DFT results

BaCuGa in P-6m2, No. 187, with the lattice vectors of BaPdGa / HISS / lowest optical phonon frequency at Γ (imaginary shown as negative): 85.19 cm-1
lanthanum fluoride in P6$_{3}$cm, No. 185, holes / HSE06 with spin–orbit coupling / maximum PF/τ at room temperature: 7.8 ×10¹⁰ W/(m K² s) / maximum PF/τ at 600 K: 17 ×10¹⁰ W/(m K² s) / maximum PF/τ at 900 K: 20 ×10¹⁰ W/(m K² s)
Al$_{4}$GaIr$_{5}$ in P4/mmm, No. 123 / PET-OMat-S (machine-learned potential) / bulk modulus K: 224 GPa
Ga$_{6}$Hf$_{3}$Mn$_{2}$ in Pmmn, No. 59 / DFT-r2SCAN / stiffness matrix element C$_{11}$: 217 GPa / stiffness matrix element C$_{12}$: 53.5 GPa / stiffness matrix element C$_{13}$: 52.2 GPa / stiffness matrix element C$_{22}$: 216 GPa / stiffness matrix element C$_{23}$: 68.5 GPa / stiffness matrix element C$_{33}$: 219 GPa
LaPtSi in I41md, -1% biaxial strain in the (001) plane / DFT-PBEsol / lowest optical phonon frequency at Γ (imaginary shown as negative): 71.01 cm-1
Bi$_{4}$Pd$_{3}$RhSr$_{2}$ in P-4m2, No. 115 / r2SCAN+rVV10 / average net Bader charge per Sr atom: 1.44 e / average net Bader charge per Rh atom: -0.67 e / average net Bader charge per Pd atom: -0.69 e / average net Bader charge per Bi atom: -0.03 e
Al$_{4}$GaNP$_{4}$ in Imm2, No. 44, ε = +2% along [001], all other strain components zero / DFT-r2SCAN / average nearest-neighbor distance: 2.199 Å / shortest Ga–neighbor distance in the first coordination shell: 2.193 Å / longest Ga–X distance (X = first-shell neighbor): 2.376 Å
BeSnAsP in Cc / r2SCAN shifted to the HSE06 gap / theoretical offset of the absorption onset above the band gap: 0.73 eV / E$_{onset}$ (direct absorption, α = 10/μm): 2.58 eV / 589 nm absorption coefficient due to k-conserving transitions: 0.75 per μm / ideal solar cell efficiency η (thickness L = 0.5 μm, direct absorption): 12.2 %
CrF$_{6}$In$_{2}$Zn in I4/mmm, No. 139 / r2SCAN+U and HSE06 (remark: has imaginary modes) / ε$_{∞}$: 3.51 / refractive index (RI): 1.87 / Δn: 0.033 / reflectivity below the band gap: 0.092 / high-frequency polarizability α$_{∞}$: 16.0 Å³ per formula unit / highest infrared-active longitudinal optical mode frequency: 511 cm-1
Zn2GeSe4 in I-42m / DFT-r2SCAN / bulk modulus K: 41 GPa
calcium selenate in I4$_{1}$/amd, No. 141 / DFT-r2SCAN / zz component of the Ca electric-field-gradient tensor in its principal axis system: -0.83 ×10²¹ V/m² / EFG asymmetry parameter η at the Ca site: 0.00 / abs(C$_{Q}$) for Ca: 0.820 MHz / highest Ca NQR frequency: 0.176 MHz / zz component of the Se electric-field-gradient tensor in its principal axis system: -0.50 ×10²¹ V/m² / EFG asymmetry parameter η at the Se site: 0.00
BLi$_{3}$O$_{8}$P$_{2}$ in P-1, No. 2 / DFT-r2SCAN / average net Bader charge per Li atom: 0.91 e / average net Bader charge per B atom: 2.46 e / average net Bader charge per P atom: 3.89 e / average net Bader charge per O atom: -1.62 e
Ga$_{2}$Ta$_{2}$W in P4/mbm, No. 127 / DFT-r2SCAN / average net Bader charge per Ta atom: 1.00 e / average net Bader charge per W atom: -0.22 e / average net Bader charge per Ga atom: -0.89 e
CaNi$_{2}$O$_{14}$P$_{4}$ in P1, No. 1 / r2SCAN+U / atomic volume: 11.8 A^3/atom
manganese tetrafluoride in I4$_{1}$md, No. 109 / r2SCAN+U / magnetic moment on the manganese atom: 2.38 μ_B
MnPd$_{9}$V$_{2}$ in P4/mmm, No. 123 / r2SCAN+rVV10 / heat of formation: -0.32 eV/atom
CoGeIrMn in F-43m, No. 216, at 6 gigapascals / DFT-r2SCAN / lowest optical phonon frequency at Γ (imaginary shown as negative): 191.3 cm-1
AgO$_{4}$Ru in I4$_{1}$/a, No. 88, (103) facet, outermost layer AgO, subsurface O / DFT-r2SCAN / work function φ: 5.26 eV
Np$_{3}$Rb$_{4}$S$_{8}$Y in R-3m, No. 166 / r2SCAN+rVV10 / shortest Y–S bond length: 2.78 Å / shortest Np–S bond length: 2.82 Å / shortest Rb–S bond length: 3.31 Å
GdIrRuSi$_{2}$ in I-4m2, No. 119 / DFT-r2SCAN / Gd spin moment magnitude (with SOC): 7.05 μ_B
BaMo3O10 in P21/c, interstitial Mo / r2SCAN with HSE06 band edges / zero-phonon transition energy for electron capture by the q = +6 defect: 2.25 eV / relaxation energy E$_{rel}$ (electron capture, initial charge +6): 0.88 eV / average phonon energy for electron capture in charge state +6: 62 meV / Huang–Rhys factor (lower bound) for electron capture in the +6 charge state: 14.2 / classical CC-diagram barrier to nonradiative electron trapping by a defect of charge +6: 0.53 eV / photoluminescence peak energy for radiative recombination of a conduction-band electron with the defect in charge state +6: 1.37 eV
stannite copper cadmium tin selenide in I-42m, No. 121, terbium-on-cadmium substitution, growth conditions giving the lowest defect formation energy / r2SCAN with HSE06 band edges / energy of formation for net charge +1 with the electron chemical potential at the VBM: 0.67 eV / energy of formation for net charge 0 with the electron chemical potential at the VBM: 1.28 eV
monoclinic C12H9EuN2O8 in No. 9 / r2SCAN+rVV10 / heat of formation: -0.73 eV/atom
SrAs2O6 in P-31m / DD-RSH-CAM / theoretical fundamental gap at the DD-RSH-CAM level: 7.69 eV
chromium tetraphosphide in C2/c, No. 15 / DFT-r2SCAN / per cent change in a-axis length for a unit-cell volume change of 1 per cent: 0.20 / per cent change in b-axis length for a unit-cell volume change of 1 per cent: 0.30 / per cent change in c-axis length for a unit-cell volume change of 1 per cent: 0.57
Mo$_{2}$Ta$_{2}$W$_{3}$ in R-3m, No. 166 / DFT-r2SCAN / lattice parameter a: 4.507 Å / c-axis lattice parameter: 19.46 Å / ρ: 16.09 g cm⁻³ / average nearest-neighbor distance: 2.744 Å / shortest Ta–neighbor distance in the first coordination shell: 2.748 Å / longest Ta–X distance (X = first-shell neighbor): 3.195 Å
Ca2Ir2ZnSn3 in Cm, 119Sn Mössbauer spectrum / DFT-r2SCAN / average isomer shift relative to CaSnO$_{3}$ or SnO$_{2}$: 1.75 mm/s
CoLa$_{2}$Y$_{2}$ in C2/m, No. 12 / DFT-r2SCAN / bulk modulus K: 32 GPa
AcAl$_{3}$O$_{7}$Sr in Cmm2, No. 35 / DFT-r2SCAN / heat of formation: -3.45 eV/atom
Br$_{3}$Gd$_{2}$N in P-1, No. 2, for T = 300 K / r2SCAN+rVV10 / median group velocity v$_{g}$ of the heat carriers in the most thermally resistive direction: 1.2 km/s / median phonon scattering time for heat-carrying modes in the direction of poorest heat conduction: 7.2 ps
BeCu$_{2}$Se$_{4}$Si in I-42m, No. 121, copper monovacancy, growth conditions giving the lowest defect formation energy / r2SCAN with HSE06 band edges / energy of formation for net charge 0 with the electron chemical potential at the VBM: 0.59 eV / energy of formation for net charge -1 with the electron chemical potential at the VBM: 0.67 eV
C$_{10}$H$_{12}$INO$_{6}$S in P1, No. 1 / r2SCAN+rVV10 / shortest H–N bond length: 1.03 Å / shortest C–H bond length: 1.08 Å / shortest C–O bond length: 1.22 Å / shortest C–C bond length: 1.39 Å / shortest O–S bond length: 1.44 Å / shortest H–O bond length: 1.75 Å